First-principles data

compound  space group  method  result
hexagonal Sc2Ni7  P63/mmc  DFT (r2SCAN)  PDOS(E_F) of scandium 3d orbitals per eV per atom of Sc 0.43; PDOS(E_F) of nickel 3d orbitals per eV per atom of Ni 0.74
monoclinic La2Ni3Si2  C2/m  DFT (r2SCAN)  PDOS(E_F) of lanthanum 5d orbitals per eV per atom of La 0.86; PDOS(E_F) of lanthanum 4f orbitals per eV per atom of La 0.086; PDOS(E_F) of nickel 3d orbitals per eV per atom of Ni 0.47; PDOS(E_F) of silicon 3p orbitals per eV per atom of Si 0.36
tetragonal SrAu4Al8Si  P4mm  DFT (r2SCAN)  PDOS(E_F) of strontium 4d orbitals per eV per atom of Sr 0.35; PDOS(E_F) of gold 5d orbitals per eV per atom of Au 0.052; PDOS(E_F) of aluminum 3p orbitals per eV per atom of Al 0.26; PDOS(E_F) of silicon 3p orbitals per eV per atom of Si 0.26
Cu7Ag  C2/m  DFT (r2SCAN)  PDOS(E_F) of copper 3d orbitals per eV per atom of Cu 0.099; PDOS(E_F) of silver 4d orbitals per eV per atom of Ag 0.049
Sc2In3Al  Cmmm  DFT (r2SCAN)  PDOS(E_F) of scandium 3d orbitals per eV per atom of Sc 0.82; PDOS(E_F) of indium 5s orbitals per eV per atom of In 0.040; PDOS(E_F) of indium 5p orbitals per eV per atom of In 0.22; PDOS(E_F) of aluminum 3p orbitals per eV per atom of Al 0.27
hexagonal Hf3Au2In3  P-62m  DFT (r2SCAN)  PDOS(E_F) of hafnium 5d orbitals per eV per atom of Hf 1.04; PDOS(E_F) of gold 5d orbitals per eV per atom of Au 0.16; PDOS(E_F) of indium 5s orbitals per eV per atom of In 0.029; PDOS(E_F) of indium 5p orbitals per eV per atom of In 0.19
tetragonal ordered Zr0.5Ti0.5Pt3  P4/mmm  DFT (r2SCAN)  PDOS(E_F) of zirconium 4d orbitals per eV per atom of Zr 0.14; PDOS(E_F) of titanium 3d orbitals per eV per atom of Ti 0.72; PDOS(E_F) of platinum 5d orbitals per eV per atom of Pt 0.046
Fe3RhAs4  Pm  DFT (r2SCAN)  PDOS(E_F) of iron 3d orbitals per eV per atom of Fe 0.62; PDOS(E_F) of rhodium 4d orbitals per eV per atom of Rh 0.31; PDOS(E_F) of arsenic 4s orbitals per eV per atom of As 0.024; PDOS(E_F) of arsenic 4p orbitals per eV per atom of As 0.14